Computed values

Compound; Symmetry; System; Theory; Remark; Formation energy [eV per atom]
ZrTi2C; R-3m; -; r2SCAN; -; -0.53
Th4PNAs2O2; Pm; -; r2SCAN; doubtful: this method may have relaxed the cell to another structure than the given one; -2.32
La4Bi2AsTe; P2/m; -; r²SCAN+rVV10; -; -1.58
BaCaPtO3; C2/m; -; r2SCAN; -; -2.24
mullite-type PbAlO(BO3); -; -; r²SCAN+D4; -; -2.57
MoIn26SnP26; F-43m; -; r²SCAN+rVV10; -; -0.22
Tl(HF)2(AsF6); C2/m; -; r2SCAN; -; -2.08
Pb5SnS6; P-3m1; -; PBEsol; -; -0.55
CdGa2SnAs4; I-42m; -; vdW-DF3-opt2; -; -0.21
Zr5SiBi3; P63/mcm; -; r2SCAN; -; -0.61
B8N2AsP3Sb2; C2; -; SevenNet-0 (machine-learned potential); -; 0.02
Sc2Cu; I4/mmm; -; PBEsol; -; -0.13
CaSnF6; R-3; -; r²SCAN+rVV10; -; -3.35
Na2PbCeSe4; P2/m; -; r²SCAN+rVV10; -; -1.40
CuZn2Ga; Pmm2; -; OFR2; -; 0.01
NaTmS2; R-3m; -; r2SCAN; -; -2.16
Mg2SnSe4; Pnma; -; r²SCAN+rVV10; -; -1.02
Rb3CoF6; C2/m; -; r²SCAN+U; -; -2.72
CsAlO(TeO3); Pna21; -; r2SCAN; -; -2.09
AcWO4Br; C2/m; -; r2SCAN; -; -2.80
PdTe3; P2/m; -; r²SCAN+rVV10; -; -0.24
TiVB2; C2/m; 2 + 2 superlattice; PBEsol; -; -0.86
Ag7Pb; Fm-3m; -; mBEEF; -; 0.04
CdZnPb2Sb4; I-4; -; PET-OMAD-S (machine-learned potential); -; 0.11
MgCePt2P2; P-3m1; -; RPA@r²SCAN; -; -1.01
SrScCuTe3; Cmcm; -; r²SCAN-L; doubtful: it includes the strain energy of another functional's geometry; -1.24
Sc4C2As; Cmcm; -; r2SCAN; -; -0.94
SrLa4Cr5O15; C2/m; -; r²SCAN+U; -; -3.06
Mg3ZnS2Se2; P3m1; -; MACE-MPA-0 (machine-learned potential); -; -1.16
La2MnHfW6O24; P1; -; r2SCAN; -; -2.67
BaBiSe3; C2/m; -; WC; doubtful: it includes the strain energy of another functional's geometry; -0.95
NaBe4P3; R-3m; -; PBEsol; -; -0.34